Simulation summary

[DFT-LDA] tetragonal NaK2Cl3 (No. 139): unit cell volume = 309.9 Å³, number of atoms in the cell = 12
[r2SCAN+rVV10] LiDyTe2 (P2/m): unit cell volume (8 atoms) = 244.9 Å³, volume per atom = 30.61 Å³